Crystal & Symmetry & System & Method & Remark & Result \\
\hline
AuTi$_2$B$_2$ & Cmmm & - & r2SCAN & - & elastic tensor component C$_{44}$ 158 GPa; elastic tensor component C$_{55}$ 189 GPa; elastic tensor component C$_{66}$ 151 GPa \\
La2CuRuO6 & P-1 & - & r2SCAN+U & - & site-averaged Cu spin moment (incl. induced contributions) 1 μB; site-averaged Ru spin moment (incl. induced contributions) 2 μB \\
HgPd$_4$Pm & F$\bar{4}$3m & - & r2SCAN & - & volume 18.2 Å3/atom \\
GaPd$_6$La$_2$B & Pmmn & - & r2SCAN & - & real part of the dielectric function at 633 nm -0.29; imaginary permittivity ε″ at 633 nm 16 \\
ordered Mg$_{0.75}$Hg$_{0.25}$O & Cmmm & Li$_{Mg}$, site 4f at 0.25 0.25 0.5, in equilibrium with the phases into which the crystal would decompose & r2SCAN with HSE06 band edges & further charges may be stable & defect formation enthalpy with the Fermi energy at midgap -0.23 eV \\
Ge4SSeTe2 & No. 166 & - & LDA & without LO-TO splitting & maximum zone-center phonon frequency (no LO-TO splitting) 214 1/cm \\
CsRe(H3PO4)(HPO4)2 & P-1 & - & r2SCAN & - & average partial charge on cesium by Bader partitioning 0.94 e; average partial charge on rhenium by Bader partitioning 1.82 e; average partial charge on hydrogen by Bader partitioning 0.67 e; average partial charge on phosphorus by Bader partitioning 3.87 e; average partial charge on oxygen by Bader partitioning -1.48 e \\
C$_8$H$_7$ClO$_2$Ru & P$\bar{1}$ & at 2 GPa & rVV10 & - & calculated E$_g$ 2.36 eV \\